{"formula": "orthorhombic Ca3 Cu1 Fe2 O7", "sg": "Pmc21", "xc": "r2SCAN+U", "bulk modulus K [GPa]": 133}
{"formula": "Na14Al4O13", "sg": "P21/c", "xc": "r2SCAN with spin–orbit coupling", "VB spin splitting [meV]": 0.00, "k-linear spin-splitting coefficient of the valence band [eV Å]": 0.00, "spin splitting of the conduction band [meV]": 0.00, "SOC-induced spin-splitting parameter α (conduction band) [eV Å]": 0.00}
{"formula": "tetragonal Nd1 Pt2 Si2", "sg": "P4/nmm", "xc": "DFT-r2SCAN", "remark": "metallic, and in good metals electrons carry most of the heat", "B/G ratio": 2.89, "longitudinal wave speed c_L [km/s]": 4.62, "sound velocity v_T (shear mode) [km/s]": 2.25, "average elastic wave velocity v_m [km/s]": 2.52, "T_D [K]": 288, "amorphous limit of the lattice thermal conductivity [W/m·K]": 0.74}
{"formula": "orthorhombic Rh1 S3 Sb1", "sg": "Pnma", "case": "N on the S site (N_S), Wyck. 4c, x/a = 0.3, y/b = 0.25, z/c = 0.21", "xc": "r2SCAN with HSE06 band edges", "no. of unpaired e⁻ (charge 0)": 1, "no. of unpaired e⁻ (charge -1)": 0.00}
{"formula": "rhombohedral O3 S1 Y3", "sg": "R-3", "xc": "DFT-r2SCAN", "highest phonon frequency ω_max [cm^-1]": 555, "maximum longitudinal phonon frequency at the Gamma point [cm^-1]": 553, "average phonon frequency [cm^-1]": 288, "Debye temperature θ_D from the average phonon frequency [K]": 553, "largest frequency gap in the phonon band structure [cm^-1]": 15, "vibrational energy at 0 K [meV/atom]": 53.6}
{"formula": "NdNi2Bi2", "sg": "P4/nmm", "xc": "DFT-r2SCAN", "nearest-neighbour bond length d(Ni–Bi) [angstrom]": 2.54, "nearest-neighbour bond length d(Nd–Ni) [angstrom]": 3.28}
{"formula": "cubic Cd3 Mg1 Se4", "sg": "P-43m", "xc": "DFT-r2SCAN", "enthalpy of formation [eV atom⁻¹]": -0.94}
{"formula": "MgZr2Nb", "sg": "C2/m", "xc": "DFT-r2SCAN", "unsigned quadrupole coupling constant (QCC) of Zr [MHz]": 20.9, "position of the highest-frequency peak in the zirconium NQR spectrum [MHz]": 5.99, "Nb-site V_zz [×10²¹ V/m²]": -5.50, "EFG asymmetry parameter η at the Nb site": 0.90, "unsigned quadrupole coupling constant (QCC) of Nb [MHz]": 42.5, "position of the highest-frequency peak in the niobium NQR spectrum [MHz]": 6.60}
{"formula": "I4/mcm Ba3SiO5(001) on P21/c La2SiO5(100)", "xc": "r2SCAN+rVV10", "interfacial work of separation [J/m²]": 1.02, "closest atomic contact across the interface [angstrom]": 2.20, "interface dipole potential [eV]": -0.887}
{"formula": "trigonal Ga3 Mn2", "sg": "P-3m1", "xc": "DFT-r2SCAN", "bulk modulus K [GPa]": 79}
{"formula": "InSe(0001) (P-6m2) with a tetragonal PbTiO3(100) overlayer", "xc": "r2SCAN+rVV10", "interfacial work of separation [J/m²]": 0.35, "closest atomic contact across the interface [angstrom]": 2.96, "interface dipole potential [eV]": 0.15}
{"formula": "orthorhombic Cr2O5 (dichromium pentoxide)", "sg": "Pmmn", "xc": "r2SCAN+U+rVV10", "remark": "without LO-TO splitting", "highest phonon wavenumber at q = 0 (without LO–TO splitting) [cm^-1]": 1091}
{"formula": "CdIn2SiO6", "sg": "R3", "case": "+3% uniaxial strain along [0001]", "xc": "DFT-PBEsol", "electron effective mass [m0]": 0.19}
{"formula": "Cu2B2SeS3", "sg": "C2", "case": "at 600 K", "xc": "DFT-r2SCAN", "lattice thermal conductivity (k_L) [W/m·K]": 4.1, "k_L (no isotope scattering) [W/m·K]": 4.1, "polycrystalline lattice thermal conductivity (100 nm grain size) [W/m·K]": 2.4, "lattice thermal diffusivity α_L [mm²/s]": 1.5, "C_V [MJ/(m³ K)]": 2.64, "anharmonic phonon line width in % of frequency (heat-capacity-weighted average)": 3.6}
{"formula": "tetragonal Al4 Cu1 Rh5(110)", "sg": "P4/mmm", "case": "4.2 Å slab", "xc": "DFT-HSE06", "remark": "doubtful: it includes the strain energy of another functional's geometry", "surface energy γ [J/m²]": 2.21}
{"formula": "tetragonal Pd2 Si4 Ti1 Zr1", "sg": "P4mm", "xc": "DFT-r2SCAN", "resistivity ρ at 300 K [μΩ cm]": 54.9}
{"formula": "orthorhombic Au2 La5 Rh1", "sg": "Pbam", "xc": "DFT-r2SCAN", "Rh-site V_zz [×10²¹ V/m²]": -4.27, "EFG asymmetry parameter η at the Rh site": 0.51}
{"formula": "Ta0.6Ba0.4O1.9/GaN", "xc": "dielectric-dependent PBE0", "remark": "a learned potential made the glass", "calculated electronic band gap of the insulating layer [eV]": 6.416}
{"formula": "In0.5Y0.5O0.91N0.39/4H-SiC", "xc": "r2SCAN with hybrid band edges", "remark": "a learned potential made the glass", "hole injection barrier [eV]": 1.04}
{"formula": "Zr3RhN", "sg": "Cmcm", "xc": "DFT-r2SCAN", "R at λ = 450 nm [%]": 43, "R at λ = 550 nm [%]": 50, "R at λ = 633 nm [%]": 56, "R at λ = 650 nm [%]": 57}
{"formula": "hexagonal Al1 Pd2 Y1", "sg": "P63/mmc", "case": "neutral Al antisite on the Y site (Al_Y), relative to the pure elements, supercell of 32 atoms", "xc": "rMS-RPBEl", "remark": "doubtful: it includes the strain energy of another functional's geometry", "formation energy [eV]": 1.29}
{"formula": "Pt3Ge", "sg": "I4/mcm", "xc": "DFT-r2SCAN", "mean atomic volume [Å3/atom]": 15.3}
{"formula": "monoclinic Ba2 H7 Tc1", "sg": "Cm", "xc": "DFT-HSE06", "calculated band gap [eV]": 2.66}
{"formula": "orthorhombic Hf3 In2 Ti3", "sg": "Pmmm", "xc": "DFT-r2SCAN", "μ_0M [T]": 0.053, "P(E_F) [%]": -2}